Calculated properties

r²SCAN+U+rVV10 run on MoNiO4 (No. 148) finished: net magnetic moment = 0.00 μB per formula unit
r²SCAN+rVV10 run on B1 CaSe finished: net magnetic moment = 0.00 μB per formula unit